Simulation summary

Task: estimate the HSE06 result for ZnAl2GeAs4 (I-42m, #121).
Answer: volume of the unit cell 365.4 Å³, number of formula units Z 2 and volume per atom 22.84 Å³

Task: estimate the r²SCAN result for InSeO3H (P-1, #2).
Answer: volume of the unit cell (Z = 2) 161.1 Å³ and volume per atom 13.43 Å³

Task: estimate the PET-MAD-S 1.6 (machine-learned potential) result for CuAu-type LiBi.
Answer: volume of the unit cell (2 atoms) 47.64 Å³

Task: estimate the HSE06 result for K3La3S3Te2Se (Cm, #8).
Answer: volume of the unit cell (Z = 2) 788.6 Å³